{"compound": "orthorhombic tantalum nickel arsenide TaNiAs", "space_group": "Pnma, No. 62", "method": "DFT (r2SCAN)", "unit-cell volume [Å³]": 168.4, "number of formula units Z": 4, "volume per atom [Å³]": 14.03}
{"compound": "orthorhombic intermetallic MnCo₂PdNi₄", "space_group": "Pmmm, No. 47", "method": "MACE-MPA-0 (machine-learned potential)", "unit-cell volume (8 atoms) [Å³]": 94.34}
{"compound": "tetragonal intermetallic ZrGa₃", "space_group": "I4/mmm, No. 139", "method": "DFT (r2SCAN)", "unit-cell volume (Z = 2) [Å³]": 137.5}
{"compound": "monoclinic intermetallic Ni₂Rh₂Ir", "space_group": "C2/m, No. 12", "method": "DFT (LDA)", "unit-cell volume [Å³]": 121.4, "number of formula units Z": 2, "volume per atom [Å³]": 12.14}
{"compound": "tetragonal Ag₂CuSbTe₄", "space_group": "I4̄2m, No. 121", "method": "MACE-MPA-0 (machine-learned potential)", "unit-cell volume [Å³]": 515.4, "number of formula units Z": 2}
{"compound": "triclinic Au₄SnGe₃As₄", "space_group": "P1, No. 1", "method": "DFT (r2SCAN)", "unit-cell volume [Å³]": 271.4, "number of atoms in the cell": 12}
{"compound": "rhombohedral sodium tin bromide NaSnBr₃", "space_group": "R3c, No. 161", "method": "r2SCAN+rVV10", "unit-cell volume (hexagonal axes) [Å³]": 972.3, "number of formula units Z": 6}
{"compound": "KAlF4", "space_group": "P4/mbm", "method": "DFT (LDA)", "unit-cell volume [Å³]": 147.7, "number of formula units Z": 2, "volume per atom [Å³]": 12.31}
{"compound": "Mg3Ag8", "space_group": "C2/m", "method": "DFT (r2SCAN)", "unit-cell volume [Å³]": 384.8, "number of atoms in the cell": 22, "volume per atom [Å³]": 17.49}
{"compound": "ferroselite (FeSe₂)", "method": "DFT-PBEsol", "unit-cell volume [Å³]": 95.92, "number of formula units Z": 2}
{"compound": "orthorhombic ZnGeN₂", "space_group": "Pmc2₁, No. 26", "method": "AM05", "unit-cell volume [Å³]": 91.25, "number of atoms in the cell": 8, "volume per atom [Å³]": 11.41}
{"compound": "Ti4AlSiN2", "space_group": "P-6m2", "method": "DFT (r2SCAN)", "unit-cell volume [Å³]": 101.2, "number of formula units Z": 1}